AM05 run on W2Cr3Mo in Amm2, orthorhombic finished: DOS within ~0.2 eV of E_F = 0.660 states/eV per atom
r2SCAN with HSE06 band edges run on MgSnN2 (magnesium tin nitride) in Pna21, orthorhombic, Al_Sn (remark: further charges may be stable) finished: zero-phonon line for electron capture in charge state 0 = 1.60 eV, Franck-Condon shift d_FC for capture of an electron by a center of charge 0 = 0.50 eV, mean phonon energy E_ph for capture of an electron by the 0 charge state = 56 meV, lower bound on the Huang–Rhys factor S for electron capture in charge state 0 = 8.9, classical barrier for electron capture by multiphonon emission at a center of charge 0 = 0.61 eV, emission maximum assuming radiative electron capture by a center of charge 0 = 1.11 eV
MS2 run on WB4 (tungsten tetraboride) in P63/mmc, hexagonal finished: G_iso = 163 GPa, orientation-averaged Young's modulus = 416 GPa, isotropic transverse contraction ratio = 0.277, single-crystal elastic constant C11 = 579 GPa, single-crystal elastic constant C12 = 140 GPa, single-crystal elastic constant C13 = 99.9 GPa
r²SCAN run on NiCuGa2 in Pnma finished: average Bader volume of Ni = 12.7 Å^3, average Bader volume of Cu = 12.7 Å^3, average Bader volume of Ga = 13.4 Å^3
r²SCAN run on Al4N3P in P-43m, cubic, biaxially strained by +0.75% in the (001) plane (remark: without LO-TO splitting) finished: highest optical phonon frequency at Γ = 601 cm-1
r2SCAN, against HSE06's band edges run on PaNS in Pnma, orthorhombic, C_N finished: acceptor-related emission peak energy = 0.94 eV, classical carrier capture barrier ΔE_b = 0.66 eV
r²SCAN run on monoclinic sodium antimony disulfide (111) finished: specific surface energy = 0.26 J/m2
r²SCAN run on NiSi3P4 in I-42m finished: modulus of rigidity (G) = 70.5 GPa, Young's modulus = 176 GPa, lateral contraction ratio ν = 0.25, density = 3.20 g/cm^3, B = 116 GPa, Ranganathan–Ostoja-Starzewski anisotropy index = 0.36
HSE06 run on CaCoTe2O8 in Cmmm, orthorhombic finished: largest sphere-integrated Co moment magnitude = 2.65 Bohr magnetons
r2SCAN with spin–orbit coupling run on BiCdO2Cl in P21/m, monoclinic, electron transport finished: maximum power factor divided by relaxation time at 300 K = 6.4 ×10¹⁰ W/(m K² s), maximum power factor divided by relaxation time at 600 K = 16 ×10¹⁰ W/(m K² s), maximum power factor divided by relaxation time at 900 K = 27 ×10¹⁰ W/(m K² s)
HSE06 run on Si2N2O (disilicon dinitride oxide) in Cmc21, orthorhombic, B_Si–F_O pair (remark: B_Si–F_O(-2) is lower with its parts further apart; the host may rearrange around B_Si–F_O(-2); shallow levels aren't counted) finished: most negative stable charge state = -2 e
r²SCAN run on Ca2RhCuGa (011) in Imm2, orthorhombic, Ga-terminated, with Rh beneath finished: workfunction = 3.89 eV
r2SCAN+rVV10 with HSE06 band edges run on double perovskite Cs2NaErCl6, V_Cl, growth conditions giving the lowest defect formation energy finished: formation energy (E_F = E_g/2) = -0.52 eV
HSE06+D3 run on Cs2LiGaAs2 in Pmma finished: cell volume per atom = 29.8 Å³ per atom
HSE06 with spin–orbit coupling run on NbOI2 (niobium oxide diiodide) in C2, monoclinic, p-type carriers finished: thermoelectric power at 300 K and a carrier density of 1e+18 cm⁻³ = 605 μV K⁻¹, thermoelectric power at 300 K and a carrier density of 1e+19 cm⁻³ = 409 μV K⁻¹, thermoelectric power at 300 K and a carrier density of 1e+20 cm⁻³ = 226 μV K⁻¹, thermoelectric power at 300 K and a carrier density of 1e+21 cm⁻³ = 90 μV K⁻¹
HSE06 run on Na2SrCoO4 in I-4, tetragonal finished: calculated direct gap E_g^dir = 2.70 eV